## tetragonal Mg3Bi2 [P4_2/nmc, No. 137]
r²SCAN results
unit cell volume: 1254 Å³
number of formula units Z: 8
volume per atom: 31.34 Å³